DFT results

SnTiO3 (space group P21/m) | r2SCAN | average of the 5 shortest interatomic distances from the Sn site 2.443 Å
orthorhombic sodium pentasulfide (110) on top of orthorhombic bismuth indate (100) | r2SCAN+rVV10 | work of separation per unit area 0.62 J/m2 | minimum atom–atom distance between film and substrate 2.24 Å | potential step due to the interface dipole -0.87 eV
AgAu2Sn2 (space group Immm) | r2SCAN | Ag 4d partial density of states at the Fermi level per eV per Ag atom 0.048 | Au 5d partial density of states at the Fermi level per eV per Au atom 0.086 | Sn 5s partial density of states at the Fermi level per eV per Sn atom 0.071 | Sn 5p partial density of states at the Fermi level per eV per Sn atom 0.56
Al2SbAs (space group P-4m2), Sb on Al's site | r2SCAN+rVV10 with HSE06 band edges | double donor level (+2/+1) above Ev 0.44 eV | double donor level (+2/+1) below Ec 0.89 eV | donor level (+1/0) above Ev 0.89 eV | donor ionization energy (+1/0) 0.44 eV
SrBi2Se4 (space group R-3m) | HSE06 | calculated minimum direct energy gap 1.21 eV
AuVTe4 (space group P2/m) | HSE06 | calculated band gap Eg 0.00 eV
aluminium orthoborate (space group P6322) | r2SCAN | ΔHf -2.86 eV/atom
ordered Zr0.5Ti1.5CS (space group P3m1) | r2SCAN | bulk elastic modulus 182 GPa
bilayer Ca2CuO2Br2 | r2SCAN+rVV10 | separation energy per unit area 0.280 J/m2 | tangential interface stiffness (Kt) 26.6 GPa/nm | z_min(upper-layer nuclei) − z_max(lower-layer nuclei) 2.72 Å
Zn3Ga7 (space group C2/m) | r2SCAN | calculated band gap Eg 0.00 eV
iridarsenite (iridium diarsenide) | HSE06 | calculated band gap Eg 1.31 eV [experimental value: optical gap 1.0 eV (300 K, direct, approximate)]
LiAg4H5 (space group I4/m) | r2SCAN | lowest q = 0 optical phonon frequency ν_opt (minus sign if imaginary) -115.5 1/cm